First-principles data

When Ta2Nb2C5 (Cm) is calculated with DFT-r2SCAN, the unit cell volume is 218.4 Å³, the number of atoms in the cell is 18 and the volume per atom is 12.13 Å³. We ran PBEsol+D4 on MgSe (P42/mnm, no. 136) (remark: doubtful: the cell's symmetry or starting geometry may have kept it from a lower structure) and found that its unit cell volume (8 atoms) is 214.3 Å³. We ran DFT-r2SCAN on Li5TlSn (R3m, no. 160) and found that its unit cell volume (hexagonal axes, Z = 3) is 383.9 Å³ and its volume per atom is 18.28 Å³. When TaHfMo2P4 (Pmm2, no. 25) is calculated with DFT-r2SCAN, the unit cell volume is 124.8 Å³, the number of atoms in the cell is 8 and the volume per atom is 15.60 Å³. When SbH4Br (P4/nmm, no. 129) is calculated with PET-MAD-S 1.6+D3(BJ) (machine-learned potential), the unit cell volume (12 atoms) is 182.0 Å³. When Tl2GeO3 (Cmc21, no. 36) is calculated with DFT-r2SCAN, the unit cell volume is 451.4 Å³ and the number of atoms in the cell is 24. When Cr2B (I4/mcm, no. 140) is calculated with PET-OMat-S (machine-learned potential), the unit cell volume is 113.0 Å³ and the number of atoms in the cell is 12. We ran PET-OMat-S (machine-learned potential) on Ni2Ga3 (P-3m1, no. 164) and found that its unit cell volume (5 atoms) is 70.46 Å³ and its volume per atom is 14.09 Å³. We ran DFT-r2SCAN on Na2CdSnS4 (C2, no. 5) and found that its unit cell volume (16 atoms) is 428.8 Å³. We ran DFT-r2SCAN on Zr2TaPt (P4/mmm, no. 123) and found that its unit cell volume (4 atoms) is 77.08 Å³. When PbSnF4 (R-3m, no. 166) is calculated with DFT-PBE, the unit cell volume (hexagonal axes) is 320.0 Å³ and the number of atoms in the cell is 18. When Zr3S4Te2 (P3m1, no. 156) is calculated with HSE06+D3(BJ), the unit cell volume is 211.9 Å³ and the number of formula units Z is 1. We ran DFT-r2SCAN on Pd9GaSb2 (P4/mmm, no. 123) and found that its unit cell volume is 188.4 Å³, its number of atoms in the cell is 12 and its volume per atom is 15.70 Å³. When CaYNiS3 (Cmcm) is calculated with DFT-r2SCAN, the unit cell volume is 489.4 Å³, the number of atoms in the cell is 24 and the volume per atom is 20.39 Å³. We ran DFT-PBE on Al4HfZrC5 (R3m, no. 160) and found that its unit cell volume (hexagonal axes) is 397.3 Å³ and its number of atoms in the cell is 33. We ran DFT-PBEsol on Hg4ZnS2Se3 (Imm2, no. 44) and found that its unit cell volume is 521.4 Å³ and its number of atoms in the cell is 20. We ran r²SCAN+D3(BJ) on C2ZnN2Se2 (P21/c) and found that its unit cell volume (14 atoms) is 269.3 Å³. We ran DFT-r2SCAN on LiAl5S8 (F-43m, no. 216) and found that its unit cell volume (56 atoms) is 1002 Å³ and its volume per atom is 17.89 Å³. We ran r²SCAN+rVV10 on SnTaS3 (P-1, no. 2) and found that its unit cell volume is 888.8 Å³ and its number of atoms in the cell is 40. When TaVPt2Al2 (P-4m2, no. 115) is calculated with r²SCAN+SOC, the unit cell volume is 105.1 Å³ and the number of formula units Z is 1. We ran MACE-MPA-0 (machine-learned potential) on LaRuIrGa2 (I-4m2, no. 119) and found that its unit cell volume (10 atoms) is 193.6 Å³. We ran PET-MAD-S 1.6 (machine-learned potential) on BaSiN2 (Cmce) and found that its unit cell volume is 487.4 Å³, its number of formula units Z is 8 and its volume per atom is 15.23 Å³. When tetragonal BaCN2 is calculated with DFT-r2SCAN, the unit cell volume (Z = 4) is 261.3 Å³. We ran DFT-r2SCAN on BaAgBiS3 (P21/m, no. 11) and found that its unit cell volume (12 atoms) is 317.1 Å³.